Crystal; Space group; Functional; Result
AuCu3-type LaSn3; -; r²SCAN; "volume of the unit cell 110.5 Å³; number of atoms in the cell 4"
BiSb3S3Te3; Pm; r2SCAN+D3(BJ); volume of the unit cell (Z = 1) 299.9 Å³
Ga2Al2NP3; Cm; r²SCAN; volume of the unit cell (Z = 2) 279.9 Å³
Li2CaSi; F-43m; PET-OMat-S (machine-learned potential); "volume of the unit cell 318.1 Å³; number of atoms in the cell 16; volume per atom 19.88 Å³"
VRh8; I4/mmm; r2SCAN+SOC; "volume of the unit cell 244.9 Å³; number of atoms in the cell 18; volume per atom 13.61 Å³"
Ga5As4Sb; R3m; PBEsol; "volume of the unit cell (hexagonal axes) 715.4 Å³; number of formula units Z 3"
MgCdSSe; P3m1; PET-OMAD-S (machine-learned potential); "volume of the unit cell 101.3 Å³; number of atoms in the cell 4"
PbSb4S7; P21/m; r2SCAN+rVV10; "volume of the unit cell (Z = 2) 600.7 Å³; volume per atom 25.03 Å³"
zinc-blende InP; -; PBE+D3; "volume of the unit cell 210.9 Å³; number of atoms in the cell 8"
ordered Mg0.5Hg0.5S; Cm; MACE-MPA-0 (machine-learned potential); "volume of the unit cell 401.8 Å³; number of atoms in the cell 16; volume per atom 25.11 Å³"
CsLaTe2; R-3m; r2SCAN+D3(BJ)-ATM; volume of the unit cell (hexagonal axes, Z = 3) 518.0 Å³
Cd3HgS3Se; Cm; HSE06; volume of the unit cell (16 atoms) 423.4 Å³
Mg3Hg3S4Se2; P3m1; PET-OMAD-S+D3(BJ) (machine-learned potential); "volume of the unit cell 290.7 Å³; number of formula units Z 1"
LiAgIn2Se4; I-4; PET-OMat-S (machine-learned potential); volume of the unit cell (Z = 2) 448.4 Å³
Sr2Fe2OSe2F2; I4/mmm; PBEsol; "volume of the unit cell (18 atoms) 298.8 Å³; volume per atom 16.60 Å³"
WMo3S8; Pm; SevenNet-l3i5+D3(BJ) (machine-learned potential); "volume of the unit cell 207.6 Å³; number of formula units Z 1"